zinc blende BeSe in F-43m, cubic
functional: a thermal average over PBEsol's bands (fitted to HSE06's, with spin-orbit coupling)
hole conductivity effective mass (HSE06 bands): 0.567 m0

Cd4BeTe5 in I-4, tetragonal
functional: a thermal average over PBEsol's bands (fitted to HSE06's, with spin-orbit coupling)
hole conductivity effective mass (HSE06 bands): 0.559 m0